Simulation summary

We ran GAM on InGaAl2N4 in Pmm2 and found that its unit cell volume (8 atoms) is 98.17 Å³ and its volume per atom is 12.27 Å³.
We ran rVV10 on hexagonal MnTe2 in P63/mmc (remark: not the ground state) and found that its unit cell volume is 161.8 Å³, its number of atoms in the cell is 6 and its volume per atom is 26.96 Å³.
We ran DFT (r2SCAN) on rhombohedral Bi2O3 in R3 and found that its unit cell volume (hexagonal axes) is 626.1 Å³, its number of atoms in the cell is 30 and its volume per atom is 20.87 Å³.
When tetragonal Ta6AuSb in P-4m2 is calculated with SevenNet-l3i5 (machine-learned potential), the unit cell volume is 294.7 Å³ and the number of atoms in the cell is 16.
We ran MACE-MPA-0 (machine-learned potential) on sodalite-type Mg4P6N12S and found that its unit cell volume is 567.9 Å³ and its number of atoms in the cell is 46.
We ran MACE-MPA-0 (machine-learned potential) on rhombohedral Sb2RuFeO6 in R3 and found that its unit cell volume (hexagonal axes) is 405.2 Å³ and its number of formula units Z is 3.
We ran DFT (r2SCAN) on orthorhombic Ni4GeSi in Pnma and found that its unit cell volume (24 atoms) is 274.8 Å³ and its volume per atom is 11.45 Å³.
When monoclinic Tl2Te2Se3 in C2/m is calculated with r²SCAN+rVV10, the unit cell volume (14 atoms) is 432.6 Å³.
When RbSnF3 in Pmmn is calculated with r²SCAN+rVV10, the unit cell volume (Z = 2) is 207.0 Å³.
We ran DFT (PBEsol) on orthorhombic InCuGeS3 in Ama2 and found that its unit cell volume is 456.6 Å³ and its number of atoms in the cell is 24.
When Ni2SnSb in P-6m2 is calculated with vdW-DF3-opt2, the unit cell volume is 67.78 Å³ and the number of formula units Z is 1.
We ran r²SCAN+U on orthorhombic Cs2CoO3 in Cmcm and found that its unit cell volume (Z = 4) is 537.4 Å³.